DFT results

Within DFT-PBEsol, rhombohedral RuNi$_3$Ag$_3$Al (No. 160) is found to have a unit cell volume (hexagonal axes) of 325.2 Å³, a number of formula units Z of 3 and a volume per atom of 13.55 Å³.

NiAs-type barium oxide was studied in WC, where its unit-cell volume equals 79.85 Å³, its number of atoms in the cell equals 4 and its volume per atom equals 19.96 Å³.